DFT results

Task: estimate the r2SCAN meta-GGA result for Rh2RuO6 [P42/mnm].
Answer: C11 311 GPa, C12 245 GPa, C13 188 GPa, C33 574 GPa, C44 119 GPa and C66 213 GPa

Task: estimate the r2SCAN+U result for MnP$_2$O$_7$ [P2$_1$/c, monoclinic].
Answer: C11 145 GPa, C12 49.2 GPa, C13 62.9 GPa, C22 136 GPa, C23 68.6 GPa and C33 204 GPa

Task: estimate the r2SCAN+rVV10 result for Ag$_2$HgGeTe$_4$ [I-4, tetragonal].
Answer: C11 58.1 GPa, C12 40.1 GPa, C13 41.3 GPa, C33 55.4 GPa, C44 19.0 GPa and C66 19.4 GPa

Task: estimate the r2SCAN+rVV10 result for La$_2$NF$_2$ [P-3m1, trigonal].
Answer: C11 172 GPa, C12 92.9 GPa, C13 75.6 GPa, C33 171 GPa, C44 58.3 GPa and C14 -3.3 GPa